| Crystal | Space group | System | Functional | Remark | Result |
|---|---|---|---|---|---|
| Sc₂Te₃ | No. 167 | - | r2SCAN+rVV10 shifted to the HSE06 gap | - | calculated offset of the absorption onset above the band gap 0.20 eV; lowest photon energy with direct absorption coefficient α_dir ≥ 10 μm⁻¹ 1.81 eV; 589 nm absorption coefficient due to k-conserving transitions 32 per μm; photovoltaic efficiency limit of a 0.5 μm film from direct optical transitions 25.8 % |
| Ho₅Au₂Sb | No. 140 | - | r²SCAN | - | V/N 25.8 A^3/atom |
| ScZrGe2 | Amm2 | - | r²SCAN | - | G 67.7 GPa; elastic modulus (E) 169 GPa; Poisson coefficient 0.25; density 6.18 g/cm³; inverse volume compressibility 113 GPa; elastic anisotropy (universal index) 1.5 |
| C49 TiSi2 | Cmcm | neutral Si vacancy, site 4c at 0 0.44 0.25, Si-rich | r²SCAN | - | defect formation energy (no ionic relaxation) 1.32 eV; ΔM_net 0.0 Bohr magnetons |
| ScHf₃S₆ | No. 12 | - | r²SCAN | - | shortest Hf–S bond length 2.53 Å; shortest Sc–S bond length 2.57 Å |
| La₃Ga₃Al₂SnO₁₄ | No. 150 | - | r²SCAN | without LO-TO splitting | maximum zone-center phonon frequency (no LO-TO splitting) 820 cm⁻¹ |
| Ge3SeS2 | P21/m | S on Se's site, in the growth that favours it most | r2SCAN+rVV10 with HSE06 band edges | - | defect formation energy with EF halfway between the VBM and CBM -0.02 eV |
| RbV₃Sb₅ | No. 191 | - | r2SCAN+rVV10 | - | product of resistivity and electron mean free path along the least favourable axis 361 ×10⁻¹⁶ Ω m²; current spin polarisation P 8 % |
| CaAuF6 | P-1 | - | r²SCAN | - | K/μ 1.97; speed of longitudinal sound waves 3.64 km s⁻¹; transverse sound velocity 2.00 km s⁻¹; average sound speed v_avg 2.23 km s⁻¹; Debye temperature TD 275 K; minimum phonon thermal conductivity 0.73 W/(m K) |
| NiPd₃O₆ | No. 65 | - | r2SCAN+U | - | magnetic moment 0.00 μB per atom |
| SnV₂WO₈ | No. 65 | - | r2SCAN+U | - | AFM ordering temperature (TN) 37 K; molecular-field ordering temperature 73 K; paramagnetic Curie temperature θp -25 K; spin-wave bandwidth 19 meV; maximum magnon velocity 6.5 km s⁻¹; min. magnon speed 3.0 km s⁻¹ |
| Hg2PuO5 | C2/c | - | r²SCAN | - | onset of opposite-spin states below the top of the valence band 0.44 eV; opposite-spin conduction band edge above the CBM 0.48 eV |
| Cd2GeAs4 | Pnma | - | r2SCAN + spin-orbit coupling | The undoped crystal's own electrons and holes change the coefficient by 10 μV/K or more up to 10¹⁸ per cm³ at 600 K and up to 10¹⁹ at 900 K, and the second set's often at heavier doping and lower temperature too. Those values, of which some even have their sign reversed, hang on the gap, and on giving electrons and holes the same relaxation time. r2SCAN usually makes a gap too narrow. HSE06 gives these bands a gap of 0.66 eV | Seebeck tensor component Scc at 300 K without doping -417 μV K⁻¹; Seebeck tensor component Scc at 600 K without doping -258 μV K⁻¹; Seebeck tensor component Scc at 900 K without doping -186 μV K⁻¹ |
| LiMgTiWO₆ | No. 146 | - | r2SCAN+rVV10 | - | bulk modulus B 173 GPa |
| C₁₂H₂₈O₄P₂Se₄ | No. 2 | - | r2SCAN+rVV10 | - | average Bader volume of C 9.0 Å3; average Bader volume of H 7.2 Å3; average Bader volume of P 8.7 Å3; average Bader volume of O 14.7 Å3; average Bader volume of Se 36.1 Å3 |
| LiSr₂InI₆ | No. 146 | - | r2SCAN+rVV10 | - | E_hull 54 meV atom⁻¹; cohesive energy 3.18 eV/atom; density 4.21 g/cm³; DFT+SOC formation energy -1.473 eV/atom |
| Mg₂HfS₃O | No. 8 | - | HSE06 | - | minimum optical phonon frequency ω_min at the Γ point (imaginary modes negative) 83.27 cm⁻¹ |
| Ba₆Ge₂NF | No. 14 | - | HSE06 + spin-orbit coupling | - | ni(600 K) 4.9e+16 cm⁻³; ni(900 K) 1.3e+18 cm⁻³ |
| Bi2SeS2 | Immm | (101) surface, ending in Bi over S | r2SCAN+rVV10 | - | directionally averaged tensile surface stress 0.1 N/m |
| BNH₅Br | No. 36 | - | HLE17 | - | absorption edge at α = 10 μm⁻¹ 7.074 eV; optical reflectance for 589 nm light 5.271 %; n(589 nm) 1.596; Im(ñ) at 589 nm 0.000; n(193 nm) 1.882; Im(ñ) at 193 nm 0.000 |
| CePaC2 | R-3m | (10-14) surface | r²SCAN | - | electron work function 2.28 eV |
| Sr₂In₃ | No. 43 | (100) slab, 8.5 Å film | r²SCAN | - | mean nearest-neighbor separation 3.128 Å; film thickness measured between the outermost atomic centers 7.192 Å; minimum interatomic distance 2.828 Å |
| L21 Co₂MnAl | - | (110) slab, Co₂MnAl termination above Co₂MnAl | r²SCAN | - | outward relaxation of surface Co atoms relative to the slab center 0.07 Å; outward relaxation of surface Mn atoms relative to the slab center -0.05 Å; outward relaxation of surface Al atoms relative to the slab center -0.06 Å |
| Ta4NbW5 | P4/mmm | - | r²SCAN | - | real part ε1 of the complex permittivity for 633 nm light -3.6; imaginary part of the dielectric function at 633 nm 16 |
| TiO2 | - | F migration by the interstitial mechanism, anatase, charge -1 | CCSD(T) embedded in RPA+ | this method missed its lab check | three-dimensional diffusion barrier 0.17 eV |
| SrBeUN₃ | No. 11 | - | r²SCAN | - | valence-band separation Ev1 − Ev2 within the VBM spin channel 0.03 eV |
| ScFe₄Sn | No. 216 | - | r²SCAN | - | density 7.18 g/cm³ |
| CuCd₂InS₄ | No. 121 | (110) slab, CuInS₂ termination above S, from the bulk band edges | r²SCAN | - | surface electron affinity (EA) 4.78 eV |
| La3Ag3Zn | C2/m | - | r²SCAN | - | Zn 3d PDOS per atom integrated over occupied states 9.9; barycentre of the filled part of the Zn 3d band referenced to the Fermi energy -7.44 eV |
| Mn₃Co | No. 63 | - | r²SCAN | - | lowest formation energy of an AB + BA antisite defect pair 0.27 eV |
| Ba₃SrTa₂O₉ | No. 164 | - | HSE06 | - | calculated minimum direct band gap 5.06 eV; calculated Eg (with SOC) 4.88 eV; calculated SOC-corrected minimum direct gap 4.98 eV |
| AgCd2GaSe4 | I-42m | self-trapped electron | r2SCAN+rVV10 | no self-trapped carrier was found | polaron binding energy 0.00 eV |